At the DFT-PBEsol level, Fe1 Ir1 Re1 Ti1 in P4mm, tetragonal (remark: another spin order may be lower) shows a magnetic moment of 1.50 μB/formula unit.

At the DFT-PBE level, Cr1 N6 Ti4 W1 in C2/m, monoclinic (remark: another spin order may be lower) shows a magnetic moment of 2.13 μB/formula unit.